{"formula": "Ta2TiAl9", "sg": "No. 69", "xc": "PBEsol+DMFT", "electronic specific heat coefficient C_el/T [mJ/(mol K²)]": 8.74}
{"formula": "HfVW2", "sg": "Cmmm", "xc": "PBEsol+DMFT", "electronic specific heat coefficient C_el/T [mJ/(mol K²)]": 10.664}
{"formula": "Ba2Cu3O5", "sg": "No. 65", "xc": "PBEsol+DMFT", "electronic specific heat coefficient C_el/T [mJ/(mol K²)]": 11.36}
{"formula": "NiGe", "sg": "No. 198", "xc": "PBEsol+DMFT", "electronic specific heat coefficient C_el/T [mJ/(mol K²)]": 1.104}